Calculated properties

Compound & Space group & Functional & Result \\
\hline
KYS$_{2}$ & R$\bar{3}$m & r²SCAN+D3(BJ) & cell volume V (hexagonal axes) 304.7 Å³; number of atoms in the cell 12 \\
Rb$_{5}$AuO$_{2}$Te & P4/mmm & PBEsol & cell volume V (9 atoms) 298.1 Å³ \\
MoNbS$_{4}$ & Cmmm & PET-OMat-S (machine-learned potential) & cell volume V (Z = 2) 234.3 Å³ \\
NbMoSeTe$_{3}$ & P$\bar{6}$m2 & r²SCAN+rVV10 & cell volume V 301.5 Å³; number of formula units Z 2 \\